Calculated properties

Formula  Symmetry  Functional  Result
triclinic potassium nickel tin oxide K18Ni10Sn11O40  P1  r2SCAN+U  unit cell volume 1062 Å³; number of atoms in the cell 79
hexagonal thallium manganese telluride TlMn3Te4  P6_3/mmc  r²SCAN  cell volume 430.6 Å³; number of atoms in the cell 16
CuCrO4  Cmcm  r2SCAN+U+rVV10  unit-cell volume (Z = 8) 557.3 Å³
cubic Sc2TcZn intermetallic  Fm-3m  PBEsol  conventional cell volume (16 atoms) 270.9 Å³